Computed values

Task: estimate the hybrid DFT (HSE06) result for LiSCN (Pnma).
Answer: calculated band gap 4.82 eV

Q: What does hybrid DFT (HSE06) give for trigonal RuSrSbO6 (P312)?
A: The calculated band gap is 2.62 eV.

Q: What does hybrid DFT (HSE06) give for C12H18Dy2N2NiO20 (P-1) (remark: 4f levels left out)?
A: The calculated band gap is 4.55 eV.

Q: What does hybrid DFT (HSE06) give for Na2BaSiS4 (I-42m)?
A: The calculated band gap is 3.98 eV.

Q: What does HSE06+D3(BJ) give for trigonal WNbSSe3 (P3m1) ((0001) in-plane biaxial strain of +1.6%, no out-of-plane cell relaxation)?
A: The calculated band gap is 0.00 eV.

Q: What does hybrid DFT (HSE06) give for orthorhombic SbSeI (Pnma)?
A: The calculated band gap is 1.99 eV.
When it is measured, the band gap is 1.61 eV (SbSI type).

Q: What does mBJ give for orthorhombic ordered In0.75Al0.25As0.5Sb0.5 (Cmm2) (+1% strain along [010], no Poisson relaxation)?
A: The calculated band gap is 0.49 eV.

Q: What does DFT (r2SCAN) give for Ca2Rh4SnGe3 (P-4m2)?
A: The calculated band gap is 0.00 eV.